At the DFT (r2SCAN) level, Hf2CoCuSn2 in P-4m2 shows a cell volume V (6 atoms) of 113.7 Å³.
At the DFT (r2SCAN) level, Nb2Cu in Fmmm shows a unit cell volume of 191.0 Å³ and a number of atoms in the cell of 12.
At the r2SCAN+rVV10 level, Pb3Ga8 in Immm shows a volume of the unit cell (Z = 2) of 485.5 Å³ and a volume per atom of 22.07 Å³.
According to DFT-PBEsol, Ti4WMn5 in P4/mmm has a volume of the unit cell (10 atoms) of 128.0 Å³ and a volume per atom of 12.80 Å³.
At the DFT (r2SCAN) level, Ca6Pb2NF in Fm-3m shows a volume of the conventional unit cell (40 atoms) of 949.2 Å³ and a volume per atom of 23.73 Å³.
According to DFT (r2SCAN), orthorhombic PtSi has a volume of the unit cell (8 atoms) of 120.6 Å³.
According to MS-PBEl, Zr2TaIn in P4/mmm has a unit cell volume (Z = 1) of 84.70 Å³.
According to r2SCAN+SOC, Ba2N2H in C2/c has a conventional cell volume (Z = 4) of 415.9 Å³.
At the rVV10 level, C34H30N4S2 in P-1 (remark: doubtful: the cell isn't fully relaxed) shows a conventional cell volume of 670.1 Å³ and a number of formula units Z of 1.
According to hybrid DFT (HSE06), LaIrPoO6 in P312 has a conventional cell volume of 130.5 Å³ and a number of atoms in the cell of 9.
At the DFT-PBEsol level, Na2SrSbH in P4/mmm shows a volume of the unit cell of 116.3 Å³ and a number of atoms in the cell of 5.
According to rVV10, C10H10Br2N2 in P-1 has a conventional cell volume of 277.8 Å³, a number of atoms in the cell of 24 and a volume per atom of 11.58 Å³.
At the r2SCAN+rVV10 level, Co2RhSe4 in Imma shows a unit cell volume of 516.9 Å³ and a number of atoms in the cell of 28.
At the PET-OMat-S (machine-learned potential) level, Zn4SSe2Te in Ama2 shows a cell volume of 772.3 Å³ and a number of formula units Z of 4.
According to PET-MAD-S 1.6 (machine-learned potential), W5Mo3 in P2 has a unit cell volume of 127.2 Å³ and a number of atoms in the cell of 8.
According to DFT-PBE, A-site-ordered spinel CuInCr4S8 has a unit-cell volume (56 atoms) of 1037 Å³ and a volume per atom of 18.53 Å³.
At the EAM (force field) level, NiTi in P21/m (remark: doubtful: it relaxed to a cell whose proportions differ from the given one's by over 8%) shows a unit-cell volume (Z = 2) of 56.92 Å³ and a volume per atom of 14.23 Å³.
At the DFT (r2SCAN) level, LaLuO3 in Cm shows a unit-cell volume of 446.4 Å³ and a number of atoms in the cell of 30.
According to DFT-PBEsol, SnZnTe2 in Cm has a unit cell volume (8 atoms) of 219.8 Å³ and a volume per atom of 27.47 Å³.
At the hybrid DFT (HSE06) level, CuAgZn2 in Fm-3m shows a cell volume V of 233.3 Å³ and a number of atoms in the cell of 16.
At the MACE-MPA-0 (machine-learned potential) level, VTa2TiN4 in P3m1 shows a volume of the unit cell of 80.87 Å³, a number of formula units Z of 1 and a volume per atom of 10.11 Å³.
At the rev-vdW-DF2 level, RuBi4I2 in I4/m shows a unit cell volume of 962.1 Å³ and a number of formula units Z of 4.
At the vdW-DF-cx level, 2H-SiGe shows a cell volume of 86.85 Å³ and a number of atoms in the cell of 4.
According to DFT (r2SCAN), Ca2NiN2 in I4/mmm has a unit cell volume of 152.8 Å³ and a number of formula units Z of 2.
According to DFT (r2SCAN), U9B2N9 in Cmmm has a unit cell volume of 557.6 Å³ and a number of formula units Z of 2.
At the DFT (r2SCAN) level, ThNi3 in P63/mmc shows a cell volume of 121.8 Å³, a number of formula units Z of 2 and a volume per atom of 15.23 Å³.
According to DFT (r2SCAN), GaP has a unit-cell volume of 164.4 Å³ and a number of atoms in the cell of 8.
According to SCAN, YAlN2 in P4/mmm has a unit cell volume (Z = 1) of 48.20 Å³.
According to PET-OMat-S (machine-learned potential), GaAl3AsP2Sb in Cm has a unit-cell volume of 378.8 Å³ and a number of atoms in the cell of 16.
According to r2SCAN+U, CsCrO2 in C2/m has a unit cell volume (Z = 4) of 366.6 Å³.
At the DFT (LDA) level, Zn3Ga in I4/mmm shows a unit cell volume of 114.8 Å³ and a number of formula units Z of 2.
According to DFT (r2SCAN), MgTaN2 in P63/mmc has a unit-cell volume of 82.64 Å³ and a number of formula units Z of 2.